First-principles data

hexagonal Sc2(HPO3)3 (space group P63/m) (temperature: 300 K) was studied in r²SCAN, where its median vg of heat-carrying phonons along the direction of lowest κ equals 1.3 km/s.
orthorhombic La4O4S3 (space group Amm2) (temperature: 600 K) was studied in r²SCAN, where its median vg of heat-carrying phonons along the direction of lowest κ equals 1.9 km/s and its median phonon scattering time for heat-carrying modes in the direction of poorest heat conduction equals 17 ps.
Within r²SCAN, hexagonal Gd2OSeF2 (space group P63/m) (temperature: 300 K) is found to have a median vg of heat-carrying phonons along the direction of lowest κ of 1.7 km/s and a median phonon scattering time for heat-carrying modes in the direction of poorest heat conduction of 26 ps.
orthorhombic La2CuAlS5 (space group Cmc21) (temperature: 300 K) was studied in r²SCAN, where its median phonon group velocity (heat-carrying modes, κ_max direction) equals 1.7 km/s and its median lifetime of heat-carrying phonons along the direction of highest thermal conductivity equals 4.7 ps.
Within r2SCAN+rVV10, hexagonal NaSnP (space group P63mc) (temperature: 300 K) is found to have a median phonon group velocity (heat-carrying modes, κ_max direction) of 1.6 km/s and a median lifetime of heat-carrying phonons along the direction of highest thermal conductivity of 12 ps.
Within r²SCAN, orthorhombic Ca2ZnO3 (space group Cmc21) (temperature: 600 K) is found to have a median vg of heat-carrying phonons along the direction of lowest κ of 2.3 km/s and a median phonon scattering time for heat-carrying modes in the direction of poorest heat conduction of 4.0 ps.
Within r2SCAN+rVV10, monoclinic Bi3InSn2Se8 (space group C2/m) (temperature: 300 K) is found to have a median phonon group velocity (heat-carrying modes, κ_max direction) of 1.2 km/s and a median lifetime of heat-carrying phonons along the direction of highest thermal conductivity of 8.7 ps.
orthorhombic BaGd2Se4 (space group Pnma) (temperature: 600 K) was studied in r2SCAN+rVV10, where its median phonon group velocity (heat-carrying modes, κ_max direction) equals 1.3 km/s and its median lifetime of heat-carrying phonons along the direction of highest thermal conductivity equals 4.7 ps.
monoclinic NbS4 (space group C2/c) (temperature: 600 K) was studied in r2SCAN+rVV10, where its median vg of heat-carrying phonons along the direction of lowest κ equals 1.2 km/s and its median phonon scattering time for heat-carrying modes in the direction of poorest heat conduction equals 7.5 ps.
Within r²SCAN, T′-praseodymium cuprate (temperature: 600 K) is found to have a median phonon group velocity (heat-carrying modes, κ_max direction) of 2.3 km/s and a median lifetime of heat-carrying phonons along the direction of highest thermal conductivity of 2.1 ps.
Within r²SCAN, RbDyO2 (space group R-3m) (at 600 K) is found to have a median vg of heat-carrying phonons along the direction of lowest κ of 1.7 km/s and a median phonon scattering time for heat-carrying modes in the direction of poorest heat conduction of 5.2 ps.
Within r2SCAN+rVV10, triclinic ScPSe2S2 (space group P-1) (temperature: 300 K) is found to have a median phonon group velocity (heat-carrying modes, κ_max direction) of 1.8 km/s and a median lifetime of heat-carrying phonons along the direction of highest thermal conductivity of 13 ps.